When TiV₂Fe (#71) is calculated with HSE06 hybrid DFT, the lowest optical phonon at the zone centre (negative if imaginary) is 194.1 cm⁻¹.